Formula, Space group, Functional, Result
tetragonal Ba1 Cu1 Sb2, "P4/nmm, no. 129", r²SCAN+rVV10, unit-cell volume (Z = 2) 228.4 Å³
hexagonal Al3 Cu2 Hf3 Ni1, "P-62m, no. 189", r²SCAN, cell volume 142.3 Å³; number of formula units Z 1
tetragonal Nb5 Si3, "I4/mcm, no. 140", GGA-PBE, volume of the unit cell 518.5 Å³; number of atoms in the cell 32
monoclinic Se5 Sn1 Te3 W3, "Pm, no. 6", PBE+D3(BJ), conventional cell volume 277.7 Å³; number of atoms in the cell 12; volume per atom 23.14 Å³
monoclinic Mo1 O8 V3, "C2/m, no. 12", MACE-MPA-0 (machine-learned potential), unit cell volume 259.5 Å³; number of formula units Z 2
monoclinic As2 Na1 O7 Y1, "C2, no. 5", mBEEF, cell volume 320.7 Å³; number of formula units Z 2; volume per atom 14.58 Å³
orthorhombic Cr1 Si3 V12, "Pmmm, no. 47", r²SCAN, conventional cell volume 205.0 Å³; number of formula units Z 1; volume per atom 12.81 Å³
tetragonal Au1 Cu1 Ga1 In1 Te4, "I-4, no. 82", GGA-PBEsol, cell volume V 472.1 Å³; number of formula units Z 2
tetragonal Ir2 Zn1 Zr1, "P4/mmm, no. 123", HSE12s, cell volume V 61.52 Å³; number of atoms in the cell 4
monoclinic Cl4 Ga1 Li1, "C2/m, no. 12", PBE+D3(BJ), unit-cell volume 250.3 Å³; number of atoms in the cell 12
cubic C1 Mn3 Zn1, "Pm-3m, no. 221", GGA-PBEsol, volume of the unit cell (Z = 1) 54.09 Å³; volume per atom 10.82 Å³
trigonal Ba1 S6 Sb2 Sn1, "P-31c, no. 163", r²SCAN, volume of the unit cell (Z = 2) 545.0 Å³; volume per atom 27.25 Å³
tetragonal Al3 Mo1 Ti4, "I4/mmm, no. 139", r²SCAN, unit cell volume 255.1 Å³; number of formula units Z 2
RbAgSeO4, P63, r²SCAN, conventional cell volume 263.3 Å³; number of atoms in the cell 14; volume per atom 18.81 Å³
RbCsAg4P2, I-4m2, AM05, cell volume 512.5 Å³; number of atoms in the cell 16
C15 CaAl2, Fd-3m, r²SCAN, unit cell volume 505.7 Å³; number of formula units Z 8
hexagonal N1 Pd1 Zr2, "P6_3/mmc, no. 194", mBEEF, conventional cell volume (8 atoms) 124.5 Å³; volume per atom 15.57 Å³
rock-salt CdTe, "Fm-3m, no. 225", r²SCAN, cell volume V (8 atoms) 225.2 Å³
MgPdZn2, Fm-3m, GGA-PBEsol, cell volume V (16 atoms) 235.5 Å³; volume per atom 14.72 Å³
hexagonal Al6 Sc2 Y1, "P6/mmm, no. 191", r²SCAN+SOC, unit cell volume 173.0 Å³; number of formula units Z 1
SrOs3RhB4, P-1, r²SCAN, unit cell volume (Z = 2) 231.1 Å³
monoclinic Co5 Ni1 Rh1, "Cm, no. 8", GGA-PBEsol, volume of the conventional unit cell 154.1 Å³; number of formula units Z 2
cubic P1 Ti3, "Pm-3n, no. 223", PET-MAD-S 1.6 (machine-learned potential), unit cell volume (Z = 2) 117.2 Å³
orthorhombic Br1 Cl1 Cs2 I2 Mg1, "Immm, no. 71", LDA, unit cell volume (Z = 2) 491.2 Å³; volume per atom 35.09 Å³